Simulation summary

## Nb<sub>2</sub>PS<sub>10</sub> [#18], phosphorus vacancy, defect formation energy minimized over growth conditions
r²SCAN+rVV10 with HSE06 band edges results
remark: further charges may be stable
formation energy at the VBM for charge state 0: 1.76 eV
formation energy at the VBM for charge state -1: 2.88 eV

## PtFeSb<sub>6</sub> [#12]
r²SCAN+rVV10 results
C11: 182 GPa
C12: 43.3 GPa
C13: 69.0 GPa
C22: 199 GPa
C23: 48.1 GPa
C33: 182 GPa

## HgCaSe<sub>2</sub> [#31]
HSE06 results
theoretical E<sub>gap</sub>: 1.6 eV

## Sc2Se3 [Fddd], Se vacancy, site 16e at 0.37 0.12 0.12
HSE06 results
remark: further charges may be stable
(+/2+) defect level above the top of the valence band: 1.40 eV
(+/2+) defect level below the bottom of the conduction band: 0.06 eV
(0/+) defect level above the top of the valence band: 1.44 eV
(0/+) defect level below the bottom of the conduction band: 0.02 eV